Calculated properties

AcAuZn in P6_3/mmc, hexagonal was studied in r2SCAN, where its Im ε_inter at ħω = 3 eV equals 4.8 and its Im ε_inter at ħω = 5 eV equals 6.9.